Calculated properties

| Formula | Symmetry | Case | Method | Remark | Result |
|---|---|---|---|---|---|
| trigonal RbK3Na2As2 | P3m1, No. 156 | - | r²SCAN+rVV10 | - | nearest neighbours (Na–As) 3.07 Å; nearest neighbours (K–K) 3.47 Å; nearest neighbours (K–Na) 3.49 Å; nearest neighbours (Rb–K) 3.51 Å |
| MgPdGa4 | Cmcm | - | DFT-r2SCAN | - | states at the Fermi level per eV per atom of its element (Pd 4d) 0.14; states at the Fermi level per eV per atom of its element (Ga 4s) 0.067; states at the Fermi level per eV per atom of its element (Ga 4p) 0.29 |
| tetragonal BaLiMg2 | P4/mmm, No. 123 | - | DFT-HSE06 | - | density of states within about 0.2 eV of the Fermi level 0.932 states/eV per atom; mean Fermi velocity 4.015 10⁵ m/s; elastic constant C11 33.17 GPa; elastic constant C12 1.02 GPa; elastic constant C13 10.08 GPa; elastic constant C33 13.55 GPa |
| tetragonal Nb2OsB2 | P4/mnc, No. 128 | (101) surface plane | DFT-PBEsol | - | work function 4.53 eV |
| amorphous Hf78Y15Zr7 oxide | - | - | r²SCAN+rVV10 | a learned potential made the glass; this method failed its lab check; its conductivities tend to be low | Allen-Feldman thermal conductivity at 300 K 0.825 W/(m K); thermal diffusivity at 300 K 0.336 mm²/s |
| triclinic dirubidium tetraborate | P-1, No. 2 | - | DFT-r2SCAN | - | mean electron mass 0.60 electron masses |
| monoclinic RbMgSn | C2/m, No. 12 | - | r²SCAN+SOC | - | valence spin splitting 0.00 meV; valence spin splitting coefficient α 0.00 eV Å; conduction spin splitting 0.00 meV; conduction spin splitting coefficient α 0.00 eV Å |
| cubic MgTe2(100)/orthorhombic OsSb2(101) junction | - | - | r²SCAN+rVV10 with HSE06 band edges | - | valence offset (film less substrate) -0.49 eV; conduction offset (film less substrate) 0.37 eV |
| rhombohedral ScZrO3 | R32, No. 155 | (01-12) surface plane | DFT-r2SCAN | - | surface energy 1.32 J/m² |
| MnFe2Si | Fm-3m | - | DFT-r2SCAN | without LO-TO splitting | top optical phonon 355 cm⁻¹ |
| Ca3Ir2Ga2 | Pbcm | - | DFT-r2SCAN | - | states at the Fermi level per eV per atom of its element (Ca 3d) 0.20; states at the Fermi level per eV per atom of its element (Ir 5d) 0.33; states at the Fermi level per eV per atom of its element (Ga 4s) 0.033; states at the Fermi level per eV per atom of its element (Ga 4p) 0.53 |
| Si in place of Ga at the interface of Pt(001) on GaAs(001) | - | 1.56×10¹⁴ per cm² | DFT-r2SCAN | the reference site may not be converged; a lone dopant may differ; an idealized interface; this method failed its lab check on Si and Ge | segregation energy (from the interior of GaAs) -1.85 eV |
| LuAgSn | P-62m | - | DFT-r2SCAN | - | plasma energy (a) 1.6 eV; plasma energy (c) 2.4 eV |
| cubic BeSe(110)/tetragonal CuGaS2(110) junction | - | - | r²SCAN+rVV10 | this method missed its lab check | conduction offset (film less substrate) 0.83 eV |
| a-Se0.41Ge0.26As0.19Sb0.14 | - | - | r²SCAN with HSE06's shift | a learned potential made the glass | refractive index at 1550 nm 3.800 |
| Ba2Mg2Ga | C2/c | - | DFT-r2SCAN | - | field gradient Vzz (Ba) 4.68 ×10²¹ V/m²; field gradient's asymmetry (Ba) 0.75; quadrupole coupling size (Ba) 26.7 MHz; highest NQR line (Ba) 14.5 MHz; field gradient Vzz (Mg) 1.28 ×10²¹ V/m²; field gradient's asymmetry (Mg) 0.50 |
| tetragonal KIrGe | P4/nmm, No. 129 | - | DFT-HSE06 | - | calculated band gap 0.00 eV |
| ScTiRu2 | Fm-3m | - | DFT-r2SCAN | - | colour CIELAB (L*) 78; colour CIELAB (a*) 2; colour CIELAB (b*) 0.00; colour CIELAB (C*) 2 |
| monoclinic ZnPdScO4 | C2/c, No. 15 | temperature: 600 K | DFT-r2SCAN | - | lattice thermal conductivity (a) 10 W/(m K); lattice thermal conductivity (b) 8.8 W/(m K); lattice thermal conductivity (c) 8.7 W/(m K) |
| orthorhombic SrCo5As3 | Cmcm, No. 63 | - | DFT-r2SCAN | - | electrons per atom (filled shells, Co 3d) 7.9; band centre from the Fermi level (filled shells, Co 3d) -2.31 eV; electrons per atom (filled shells, As 4s) 1.6; band centre from the Fermi level (filled shells, As 4s) -12.36 eV; electrons per atom (filled shells, As 4p) 4.0; band centre from the Fermi level (filled shells, As 4p) -4.66 eV |
| orthorhombic chromium(III) vanadate | - | - | r²SCAN+U | - | shear modulus 63 GPa; Young's modulus 159 GPa |
| InSb2S4F | C2/m | - | HSE06+SOC | - | undoped Seebeck coefficient with scattering by density of states (900 K) -976 μV/K |
| orthorhombic ZnBeS2 | Pna2_1, No. 33 | electrons as charge carriers | r²SCAN+SOC | - | Seebeck coefficient at 600 K (doping 1e+18 per cm³) -691 μV/K; Seebeck coefficient at 600 K (doping 1e+19 per cm³) -493 μV/K; Seebeck coefficient at 600 K (doping 1e+20 per cm³) -298 μV/K; Seebeck coefficient at 600 K (doping 1e+21 per cm³) -124 μV/K |
| orthorhombic Cu3GeSe2S2 | Fmm2, No. 42 | - | DFT-r2SCAN | - | width of hyperbolic range 0.07 eV; mean interband ε2 from 800 to 2500 nm 5.2 |
| monoclinic Ag2Ti4O9 | C2/m, No. 12 | Ti-site Al, Wyckoff 4i, at 0.3 0 0.61 in direct coordinates | r²SCAN with HSE06 band edges | further charges may be stable | unpaired electrons (charge 0) 1; unpaired electrons (charge -1) 0.00 |
| monoclinic La5Ir2 | C2/c, No. 15 | - | DFT-r2SCAN | - | shear modulus 13 GPa; Young's modulus 36 GPa |
| monoclinic AuGaHfO3 | P2_1/c, No. 14 | - | r²SCAN+rVV10 | - | volume 13.2 Å³ per atom |
| tetragonal IrPt4Zn5 | P4/mmm, No. 123 | - | DFT-r2SCAN | - | bulk modulus 202 GPa |
| rhombohedral Ge5Se6 | R-3m, No. 166 | - | rev-vdW-DF2 | - | density 5.589 g/cm³; mean distance to the nearest neighbour 2.667 Å; lattice constant a 3.873 Å; lattice constant c 57.42 Å; mean distance from the Se site to its first shell of neighbours 2.780 Å |
| Ti5Si3 on Si(110), with segregated Sc | - | - | DFT-r2SCAN | - | interface energy 0.07 J/m² |
| tetragonal SrAgIrGe2 | I-4m2, No. 119 | - | vdW-DF-cx | - | density of states within about 0.2 eV of the Fermi level 0.533 states/eV per atom |
| orthorhombic KCuZrS3 | Cmcm, No. 63 | K-site vacancy | DFT-HSE06 | - | transition level above valence band (0/-1) 0.01 eV; transition level below conduction band (0/-1) 1.48 eV |